Within r2SCAN+rVV10, TaWSeS3 (space group Pm) is found to have a stiffness coefficient c11 of 219 GPa, a stiffness coefficient c12 of 56.8 GPa, a stiffness coefficient c13 of 8.9 GPa, a stiffness coefficient c22 of 222 GPa, a stiffness coefficient c23 of 8.2 GPa and a stiffness coefficient c33 of 50.7 GPa.

Li3UO4 (space group I4/mmm) was studied in HSE06 hybrid DFT, where its maximum absolute local magnetic moment on U (atomic-sphere integration) equals 0.83 μ_B.

Cs5Ti2S6 (space group C2/c) was studied in r2SCAN+rVV10, where its n(Cs 5p) per atom summed over filled states equals 6.0, its centre of gravity of the occupied Cs 5p states with respect to the top of the valence band equals -9.08 eV, its n(Ti 3d) per atom summed over filled states equals 2.7, its centre of gravity of the occupied Ti 3d states with respect to the top of the valence band equals -2.68 eV, its n(S 3p) per atom summed over filled states equals 5.0 and its centre of gravity of the occupied S 3p states with respect to the top of the valence band equals -2.64 eV.

A slab model of the (110) surface of MgAg2Cu (approx. thickness 11 Å, Cd instead of the outermost Ag) was studied in r2SCAN meta-GGA, where its DOS within ~0.2 eV of EF equals 0.357 states/eV per atom.

Within r2SCAN meta-GGA, Hf3Ge2 (space group P4/mbm) (under biaxial strain of -3.6% in the (001) plane) is found to have an ε⊥ (normal to the (001) plane) of 2.954 %.

RbGdCuS3 (space group Cmcm) was studied in r2SCAN+rVV10, where its zz component of the Rb electric-field-gradient tensor in its principal axis system equals 2.23 ×10²¹ V/m², its quadrupole asymmetry parameter for rubidium equals 0.13, its unsigned quadrupole coupling constant (QCC) of Rb equals 7.19 MHz, its highest NQR transition frequency for Rb equals 3.61 MHz, its zz component of the Gd electric-field-gradient tensor in its principal axis system equals 7.07 ×10²¹ V/m² and its quadrupole asymmetry parameter for gadolinium equals 0.11.

C16H22N2O20P4Zn3 (space group P-1) was studied in HSE06 hybrid DFT, where its calculated electronic band gap of a single layer equals 4.24 eV.

DyAcPdTe3 (space group P2_1/m) was studied in r2SCAN+rVV10, where its closest Pd–Te contact distance equals 2.72 Å, its closest Dy–Te contact distance equals 2.93 Å and its closest Ac–Te contact distance equals 3.27 Å.

Within r2SCAN meta-GGA, Sc3Au2Zn7 (space group R-3m) is found to have a formation energy from the elements of -0.41 eV per atom.

Within r2SCAN+rVV10, Cr(110) on LaScO3(100) (orthorhombic perovskite structure) is found to have an equilibrium interfacial distance d0 of 1.41 Å.

ScHf2Ir9 (space group P4/mmm) was studied in r2SCAN meta-GGA, where its imaginary part of the interband dielectric function at 0.5 eV equals 58, its imaginary part of the interband dielectric function at 0.75 eV equals 42, its imaginary part of the interband dielectric function at 1 eV equals 39, its imaginary part of the interband dielectric function at 1.25 eV equals 45, its imaginary part of the interband dielectric function at 1.5 eV equals 25 and its imaginary part of the interband dielectric function at 2 eV equals 24.

La replacing In (La_In) in O-In-Ga-Zn glass (14.3 at.% In, 14.3 at.% Ga and 14.3 at.% Zn, balance O) (mean over sites, Fermi level at the valence band's top, against double hcp La and tetragonal In) was studied in r2SCAN meta-GGA (remark: the same calculation in HSE06 failed its lab check; a learned potential made the glass), where its ΔEf (charge state +1) equals -4.60 eV and its ΔEf (charge state 0) equals -4.76 eV.

TlMnBr6 (space group C2/m) was studied in HSE06 hybrid DFT, where its maximum absolute local magnetic moment on Mn (atomic-sphere integration) equals 3.97 μ_B.

IrGe(001) grown on HfSiO4(100) was studied in r2SCAN+rVV10 (remark: this method failed a lab check: work of separation), where its separation work equals 0.955 J/m².

Co5Ge (space group P-3m1) (at 10 GPa) was studied in r2SCAN meta-GGA, where its volume change equals -4.624 %.

Within r2SCAN+rVV10 shifted to the HSE06 gap, C3H4KN3OS3 (space group P-1) is found to have a lowest photon energy with direct absorption coefficient α_dir ≥ 1 μm⁻¹ of 3.37 eV, a calculated excess of the optical onset over the energy gap of 0.22 eV, a lowest photon energy with direct absorption coefficient α_dir ≥ 10 μm⁻¹ of 3.47 eV, a direct contribution to the absorption coefficient at 589 nm of 0.00 per μm and a theoretical maximum power conversion efficiency of a 0.5 μm thick solar cell from direct absorption of 2.1 %.

Pt on a β-Ga2O3(001) substrate was studied in r2SCAN meta-GGA, where its γ_int equals 1.94 J/m².

Within r2SCAN meta-GGA, HfNb5Mo6 (space group Immm) is found to have a Hf 5d contribution to N(EF) in states per eV per Hf atom of 0.66, a Nb 4d contribution to N(EF) in states per eV per Nb atom of 0.42 and a Mo 4d contribution to N(EF) in states per eV per Mo atom of 0.72.

Within optPBE-vdW, the (100) surface of CeNi2As2 (space group P4/nmm) (8.3 Å film) is found to have a work function φ of 4.21 eV.

Mg3Nb2O8 (space group C2/m) was studied in r2SCAN meta-GGA, where its bulk modulus divided by modulus of rigidity equals 2.07, its longitudinal speed of sound equals 6.79 km s⁻¹, its shear wave velocity equals 3.68 km s⁻¹, its average acoustic velocity equals 4.11 km s⁻¹, its θD equals 538 K and its theoretical minimum κL equals 1.5 W/m-K.

Within evGW0@PBEsol, W3S2Se2Te2 (space group P3m1) (P3m1 site ordering, fraction of unlike pairs = 8%) is found to have a calculated band-gap energy of 1.00 eV.

Within r2SCAN meta-GGA, Cd8Si8Sb15S (space group C2) is found to have a calculated band-gap energy of 0.00 eV.

Ba2Mg6ZnGa (space group R-3m) was studied in r2SCAN meta-GGA (remark: metallic, and in good metals electrons carry most of the heat), where its bulk modulus divided by modulus of rigidity equals 1.41, its longitudinal speed of sound equals 4.32 km s⁻¹, its shear wave velocity equals 2.60 km s⁻¹, its average acoustic velocity equals 2.88 km s⁻¹, its θD equals 280 K and its theoretical minimum κL equals 0.57 W/m-K.

Within r2SCAN+U, Sr2RhPuO6 (space group P21/c) is found to have a distance to the convex hull of 10 meV atom⁻¹ and a crystallographic density Dx of 7.54 g/cm^3.

Within r2SCAN meta-GGA, VPt on AlGaN2(0001) is found to have a γ_int of 1.18 J/m².

Rb2TiBr4F2 (space group I4/mmm) was studied in r2SCAN+rVV10, where its volume per atom equals 28.2 Å3/atom.

ordered Ga0.8Al0.2Sb (space group R3m) was studied in DFT-LDA (remark: doubtful: it includes the strain energy of another functional's geometry), where its formation energy from the elements equals -0.12 eV per atom.

LaMoO4 (space group C2/c) was studied in GW (G0W0@HSE06), where its calculated Eg (direct) equals 1.89 eV, its calculated band gap in the presence of spin-orbit coupling equals 1.87 eV, its Z(VBM) equals 0.79 and its Z(CBM) equals 0.80.

TiNbGe2As2 (space group P4mm) was studied in r2SCAN meta-GGA, where its unsigned quadrupole coupling constant (QCC) of Nb equals 33.5 MHz, its highest NQR transition frequency for Nb equals 5.59 MHz, its zz component of the Ge electric-field-gradient tensor in its principal axis system equals -12.2 ×10²¹ V/m², its quadrupole asymmetry parameter for germanium equals 0.04, its unsigned quadrupole coupling constant (QCC) of Ge equals 57.7 MHz and its highest NQR transition frequency for Ge equals 9.62 MHz.

Within r2SCAN meta-GGA, LaCuAu4In2 (space group R-3m) is found to have a n(Au 5d) per atom summed over filled states of 9.6, a DOS-weighted average of E − EF over occupied Au 5d states of -4.83 eV, a n(In 5s) per atom summed over filled states of 1.3, a DOS-weighted average of E − EF over occupied In 5s states of -5.98 eV, a n(In 5p) per atom summed over filled states of 2.4 and a DOS-weighted average of E − EF over occupied In 5p states of -3.43 eV.

Within SevenNet-l3i5 (machine-learned potential), AlBP2 (space group P3m1) is found to have a volume per atom of 15.7 Å3/atom.

Within r2SCAN with spin–orbit coupling, electrons in InAlO3 (space group Pnma) is found to have a peak thermoelectric power factor per relaxation time at room temperature of 2.3 ×10¹⁰ W/(m K² s), a peak thermoelectric power factor per relaxation time at 600 K of 6.2 ×10¹⁰ W/(m K² s) and a peak thermoelectric power factor per relaxation time at 900 K of 11 ×10¹⁰ W/(m K² s).